Computed values

We ran r²SCAN+rVV10 on monoclinic Sr5P2 (C2/c) and found that its mean Bader basin volume V_Bader of Sr is 30.3 Å3 and its mean Bader basin volume V_Bader of P is 44.6 Å3.
When orthorhombic BaMg5Zn2 (Immm) is calculated with r2SCAN, the mean Bader basin volume V_Bader of Ba is 30.9 Å3, the mean Bader basin volume V_Bader of Mg is 14.1 Å3 and the mean Bader basin volume V_Bader of Zn is 49.3 Å3.
We ran r2SCAN on orthorhombic V2RhPt3 (Pmm2) and found that its mean Bader basin volume V_Bader of V is 9.3 Å3, its mean Bader basin volume V_Bader of Rh is 15.1 Å3 and its mean Bader basin volume V_Bader of Pt is 17.3 Å3.
When MgGa2Al (Pnma) is calculated with r2SCAN, the mean Bader basin volume V_Bader of Mg is 6.9 Å3, the mean Bader basin volume V_Bader of Ga is 24.8 Å3 and the mean Bader basin volume V_Bader of Al is 15.6 Å3.
When tetragonal ZrPt6Cd (P4/mmm) is calculated with r2SCAN, the mean Bader basin volume V_Bader of Zr is 11.2 Å3, the mean Bader basin volume V_Bader of Pt is 17.4 Å3 and the mean Bader basin volume V_Bader of Cd is 13.2 Å3.
When hexagonal close-packed europium is calculated with r2SCAN, the mean Bader basin volume V_Bader of Eu is 42.3 Å3.
We ran r2SCAN on tetragonal MgNi4Zn8 (I4/mmm) and found that its mean Bader basin volume V_Bader of Mg is 6.3 Å3, its mean Bader basin volume V_Bader of Ni is 13.4 Å3 and its mean Bader basin volume V_Bader of Zn is 14.3 Å3.
We ran r²SCAN+U on tetragonal La3NpO4Cl4 (P4mm) and found that its mean Bader basin volume V_Bader of La is 19.0 Å3, its mean Bader basin volume V_Bader of Np is 19.4 Å3, its mean Bader basin volume V_Bader of O is 12.7 Å3 and its mean Bader basin volume V_Bader of Cl is 26.5 Å3.
When monoclinic Sc2HBr3 (C2/m) is calculated with r²SCAN+rVV10, the mean Bader basin volume V_Bader of Sc is 12.5 Å3, the mean Bader basin volume V_Bader of H is 8.7 Å3 and the mean Bader basin volume V_Bader of Br is 35.5 Å3.
We ran r2SCAN on hexagonal FePd3 (P6_3/mmc) and found that its mean Bader basin volume V_Bader of Fe is 10.7 Å3 and its mean Bader basin volume V_Bader of Pd is 15.6 Å3.
We ran r2SCAN on orthorhombic ScMnAl (Amm2) and found that its mean Bader basin volume V_Bader of Sc is 12.5 Å3, its mean Bader basin volume V_Bader of Mn is 20.3 Å3 and its mean Bader basin volume V_Bader of Al is 19.6 Å3.
When tetragonal Sc4Ru5Sn (P4/mmm) is calculated with r2SCAN, the mean Bader basin volume V_Bader of Sc is 10.0 Å3, the mean Bader basin volume V_Bader of Ru is 21.5 Å3 and the mean Bader basin volume V_Bader of Sn is 15.6 Å3.
We ran r²SCAN+rVV10 on orthorhombic BaPd2Sb (Pmmn) and found that its mean Bader basin volume V_Bader of Ba is 27.8 Å3, its mean Bader basin volume V_Bader of Pd is 22.2 Å3 and its mean Bader basin volume V_Bader of Sb is 28.7 Å3.
We ran r2SCAN on trigonal Hf3Pd4In2 (P-3m1) and found that its mean Bader basin volume V_Bader of Hf is 14.8 Å3, its mean Bader basin volume V_Bader of Pd is 20.2 Å3 and its mean Bader basin volume V_Bader of In is 18.6 Å3.
We ran r2SCAN on monoclinic AgZr(BO3)2 (C2/c) and found that its mean Bader basin volume V_Bader of Ag is 16.1 Å3, its mean Bader basin volume V_Bader of Zr is 9.8 Å3, its mean Bader basin volume V_Bader of B is 1.6 Å3 and its mean Bader basin volume V_Bader of O is 13.6 Å3.
When monoclinic CeCuTeS (P2_1/c) is calculated with r2SCAN, the mean Bader basin volume V_Bader of Ce is 20.6 Å3, the mean Bader basin volume V_Bader of Cu is 14.4 Å3, the mean Bader basin volume V_Bader of Te is 33.3 Å3 and the mean Bader basin volume V_Bader of S is 24.7 Å3.
When Hf3Pd2AuAl3 (P-62m) is calculated with r2SCAN, the mean Bader basin volume V_Bader of Hf is 14.6 Å3, the mean Bader basin volume V_Bader of Pd is 27.5 Å3, the mean Bader basin volume V_Bader of Au is 31.8 Å3 and the mean Bader basin volume V_Bader of Al is 9.4 Å3.
We ran r2SCAN on monoclinic TaNbSi4 (C2/m) and found that its mean Bader basin volume V_Bader of Ta is 14.0 Å3, its mean Bader basin volume V_Bader of Nb is 13.6 Å3 and its mean Bader basin volume V_Bader of Si is 15.0 Å3.
We ran r²SCAN+rVV10 on YAuTe2 (Ima2) and found that its mean Bader basin volume V_Bader of Y is 16.1 Å3, its mean Bader basin volume V_Bader of Au is 24.5 Å3 and its mean Bader basin volume V_Bader of Te is 34.5 Å3.
When rhombohedral PbZnIn2O6 (R3) is calculated with r2SCAN, the mean Bader basin volume V_Bader of Pb is 14.1 Å3, the mean Bader basin volume V_Bader of Zn is 9.6 Å3, the mean Bader basin volume V_Bader of In is 12.0 Å3 and the mean Bader basin volume V_Bader of O is 13.0 Å3.
We ran r²SCAN+rVV10 on triclinic C13H8AgF3N4O3S2 (P-1) and found that its mean Bader basin volume V_Bader of Ag is 22.2 Å3, its mean Bader basin volume V_Bader of C is 9.3 Å3, its mean Bader basin volume V_Bader of O is 18.0 Å3, its mean Bader basin volume V_Bader of N is 13.4 Å3, its mean Bader basin volume V_Bader of H is 5.7 Å3 and its mean Bader basin volume V_Bader of S is 13.9 Å3.
We ran r²SCAN+rVV10 on monoclinic Cs5RbCl6 (C2/m) and found that its mean Bader basin volume V_Bader of Cs is 39.7 Å3, its mean Bader basin volume V_Bader of Rb is 29.9 Å3 and its mean Bader basin volume V_Bader of Cl is 39.7 Å3.
When orthorhombic Ag7Al3 (Pmm2) is calculated with r2SCAN, the mean Bader basin volume V_Bader of Ag is 18.4 Å3 and the mean Bader basin volume V_Bader of Al is 12.9 Å3.
We ran r²SCAN+U+rVV10 on monoclinic Cu5RuBr12 (C2/m) and found that its mean Bader basin volume V_Bader of Cu is 12.1 Å3, its mean Bader basin volume V_Bader of Ru is 14.5 Å3 and its mean Bader basin volume V_Bader of Br is 30.1 Å3.
We ran r2SCAN on TaNb6Pd (Pm-3) and found that its mean Bader basin volume V_Bader of Ta is 20.2 Å3, its mean Bader basin volume V_Bader of Nb is 16.9 Å3 and its mean Bader basin volume V_Bader of Pd is 21.5 Å3.
We ran r²SCAN+U on monoclinic Cs4UBr7 (C2/m) and found that its mean Bader basin volume V_Bader of Cs is 40.7 Å3, its mean Bader basin volume V_Bader of U is 22.6 Å3 and its mean Bader basin volume V_Bader of Br is 44.5 Å3.
When cubic Fe2IrAl (F-43m) is calculated with r2SCAN, the mean Bader basin volume V_Bader of Fe is 11.4 Å3, the mean Bader basin volume V_Bader of Ir is 23.3 Å3 and the mean Bader basin volume V_Bader of Al is 5.1 Å3.
When tetragonal Ca2MnRh4Ge3 (P-4m2) is calculated with r2SCAN, the mean Bader basin volume V_Bader of Ca is 13.3 Å3, the mean Bader basin volume V_Bader of Mn is 13.2 Å3, the mean Bader basin volume V_Bader of Rh is 21.5 Å3 and the mean Bader basin volume V_Bader of Ge is 17.4 Å3.
We ran r2SCAN on tetragonal Ca2Ni3AgAs4 (P-4m2) and found that its mean Bader basin volume V_Bader of Ca is 13.4 Å3, its mean Bader basin volume V_Bader of Ni is 14.2 Å3, its mean Bader basin volume V_Bader of Ag is 18.6 Å3 and its mean Bader basin volume V_Bader of As is 21.3 Å3.
We ran r²SCAN+rVV10 on tetragonal In2AsP (I-42d) and found that its mean Bader basin volume V_Bader of In is 22.4 Å3, its mean Bader basin volume V_Bader of As is 32.4 Å3 and its mean Bader basin volume V_Bader of P is 29.9 Å3.
We ran r²SCAN+rVV10 on orthorhombic Sr2CaP2 (Ibam) and found that its mean Bader basin volume V_Bader of Sr is 21.9 Å3, its mean Bader basin volume V_Bader of Ca is 15.1 Å3 and its mean Bader basin volume V_Bader of P is 45.1 Å3.
When MoNi2Ir (Pnma) is calculated with r2SCAN, the mean Bader basin volume V_Bader of Mo is 12.3 Å3, the mean Bader basin volume V_Bader of Ni is 10.6 Å3 and the mean Bader basin volume V_Bader of Ir is 16.9 Å3.